DFT results

1. HfZr3BN3 in Pm-3m, no. 221: r2SCAN meta-GGA modulus of rigidity (G) 163 GPa, elastic modulus (E) 398 GPa
2. Mg3Pd4Al in I4/mmm, no. 139: r2SCAN meta-GGA modulus of rigidity (G) 33.2 GPa, elastic modulus (E) 91.1 GPa, ν 0.37, crystal density 7.15 g/cm^3, hydrostatic bulk modulus 117 GPa, AU 5.4
3. Sr3Ni2Zn4 in C2/m, no. 12: r2SCAN meta-GGA modulus of rigidity (G) 15.7 GPa, elastic modulus (E) 41.9 GPa, ν 0.34, crystal density 5.17 g/cm^3, hydrostatic bulk modulus 42.3 GPa, AU 0.30
4. Ba3Ta4O12 in P-6m2: r2SCAN meta-GGA modulus of rigidity (G) 56 GPa, elastic modulus (E) 147 GPa
5. SrSn(AsO4)2 in P-3: r2SCAN meta-GGA modulus of rigidity (G) 29.8 GPa, elastic modulus (E) 74.5 GPa, ν 0.25, crystal density 4.85 g/cm^3, hydrostatic bulk modulus 50.0 GPa, AU 0.23
6. Ba2Sn2Ge in C2/m, no. 12: r2SCAN meta-GGA modulus of rigidity (G) 11.3 GPa, elastic modulus (E) 30.2 GPa, ν 0.33, crystal density 5.66 g/cm^3, hydrostatic bulk modulus 29.3 GPa
7. FePd2 in I4/mmm, no. 139: r2SCAN meta-GGA modulus of rigidity (G) 62.5 GPa, elastic modulus (E) 168 GPa, ν 0.34, crystal density 10.5 g/cm^3, hydrostatic bulk modulus 178 GPa, AU 0.82
8. Pd8In2Se in P4/mmm, no. 123: r2SCAN meta-GGA modulus of rigidity (G) 51.3 GPa, elastic modulus (E) 138 GPa, ν 0.35, crystal density 10.7 g/cm^3, hydrostatic bulk modulus 152 GPa, AU 0.40